Calculations on trigonal BaTi$_{15}$C$_{12}$O$_{6}$ (space group P$\bar{3}$1m, trigonal) (element: Ba) with a learned potential, harmonic, at constant volume, without any electrons' part, on a structure that the potential relaxed and DFT didn't yield a harmonic heat capacity at 298 K by a learned potential of 592 J/(mol K).
With DFT-r2SCAN, we obtain for rhombohedral Ca$_{7}$In$_{10}$ (space group R$\bar{3}$m, rhombohedral) an energy above hull of 129 meV/atom, a cohesive energy of 2.73 eV/atom, a states at Fermi level of 0.41 per eV per atom, an unenhanced Sommerfeld coefficient of 16.3 mJ/(mol K²) and a density of 4.78 g/cm³.
Calculations on HfSbTe (space group Immm) with r2SCAN+rVV10 yield an energy above hull of 0.0 meV/atom, a cohesive energy of 4.76 eV/atom, a states at Fermi level of 0.15 per eV per atom, an unenhanced Sommerfeld coefficient of 1.05 mJ/(mol K²), a density of 9.45 g/cm³ and a formation energy with spin-orbit coupling of -0.760 eV/atom.
With DFT-r2SCAN, we obtain for ullmannite-type IrSbSe (space group P213) a lowest optical phonon at the zone centre (negative if imaginary) of 103.6 cm⁻¹, a mean linear thermal expansion coefficient at 300 K of 6.674 10⁻⁶/K, a mean Grüneisen parameter at 300 K of 1.486, a heat capacity at constant pressure at 300 K of 71.01 J/(mol K) and an entropy at 298.15 K of 95.28 J/(mol K).
With DFT-r2SCAN, we obtain for rhombohedral Sc$_{4}$Ni$_{2}$Zn (space group R$\bar{3}$m, rhombohedral) an energy above hull of 73 meV/atom, a cohesive energy of 4.17 eV/atom, a states at Fermi level of 0.63 per eV per atom, an unenhanced Sommerfeld coefficient of 10.50 mJ/(mol K²) and a density of 4.75 g/cm³.
With DFT-r2SCAN, we obtain for rhombohedral Li$_{2}$FePd$_{3}$O$_{8}$ (space group R$\bar{3}$m, rhombohedral) an energy above hull of 33 meV/atom, a cohesive energy of 4.16 eV/atom, a states at Fermi level of 0.18 per eV per atom, an unenhanced Sommerfeld coefficient of 6.0 mJ/(mol K²) and a density of 5.54 g/cm³.
Calculations on monoclinic Fe$_{3}$Ir$_{8}$ (space group C2/m, monoclinic) with PBEsol+DMFT yield an electronic heat capacity coefficient γ of 54.27 mJ/(mol K²).
Calculations on orthorhombic Ca$_{6}$In$_{5}$Sn (space group Cmmm, orthorhombic) with DFT-r2SCAN yield an energy above hull of 36 meV/atom, a cohesive energy of 2.91 eV/atom, a states at Fermi level of 0.45 per eV per atom, an unenhanced Sommerfeld coefficient of 12.6 mJ/(mol K²), a density of 4.57 g/cm³ and a formation energy with spin-orbit coupling of -0.601 eV/atom.
Calculations on orthorhombic ZnGaAlO$_{4}$ (space group Imma, orthorhombic) with DFT-r2SCAN yield a volume at 300 K of 9.97 Å³/atom, a density at 300 K of 5.38 g/cm³, a static bulk modulus of 204 GPa, a bulk modulus at 0 K of 198 GPa, a bulk modulus at 300 K of 196 GPa and a heat capacity at constant pressure at 300 K of 126.7 J/(mol K).
Calculations on tetragonal ZrCuP (space group P4/nmm, tetragonal) with DFT-r2SCAN yield an energy above hull of 118 meV/atom, a cohesive energy of 5.24 eV/atom, a states at Fermi level of 0.20 per eV per atom, an unenhanced Sommerfeld coefficient of 1.41 mJ/(mol K²) and a density of 6.92 g/cm³.
With PBEsol+DMFT, we obtain for tetragonal titanium monosilicide (TiSi) (space group P4/mmm, tetragonal) an electronic heat capacity coefficient γ of 2.714 mJ/(mol K²).
With r2SCAN+rVV10, we obtain for triclinic C$_{7}$H$_{6}$N$_{4}$S (space group P$\bar{1}$, triclinic) a vibrational entropy (50 K) of 29 J/(mol K), a vibrational entropy (100 K) of 74 J/(mol K), a vibrational entropy (200 K) of 153 J/(mol K), a vibrational entropy (298 K) of 218 J/(mol K), a vibrational entropy (600 K) of 383 J/(mol K) and a vibrational entropy (1000 K) of 551 J/(mol K).